Calculated properties

Q: What does r2SCAN with HSE06's shift give for amorphous As35Ge23In10Se32 (remark: a learned potential made the glass)?
A: The refractive index n at λ = 1550 nm is 3.628.

Task: estimate the r2SCAN with HSE06's shift result for a-Ag18Te71Se11 (remark: a learned potential made the glass).
Answer: refractive index n at λ = 1550 nm 5.203

Task: estimate the r2SCAN with HSE06's shift result for a-Ga17As24Se59 (remark: a learned potential made the glass).
Answer: refractive index n at λ = 1550 nm 2.741

Q: What does r2SCAN with HSE06's shift give for a-Ge49As11Te9Se31 (remark: a learned potential made the glass)?
A: The refractive index n at λ = 1550 nm is 4.058.

Q: What does r2SCAN with HSE06's shift give for a-Ge36Te64 (remark: a learned potential made the glass)?
A: The refractive index n at λ = 1550 nm is 4.571.

Task: estimate the r2SCAN with HSE06's shift result for a-Si5As14Te81 (remark: a learned potential made the glass).
Answer: refractive index n at λ = 1550 nm 4.514

Task: estimate the r2SCAN with HSE06's shift result for a-Ge30Se70 (at.%) (remark: a learned potential made the glass).
Answer: refractive index n at λ = 1550 nm 2.399

Task: estimate the r2SCAN with HSE06's shift result for a-Ge34Te50Se16 (remark: a learned potential made the glass).
Answer: refractive index n at λ = 1550 nm 3.918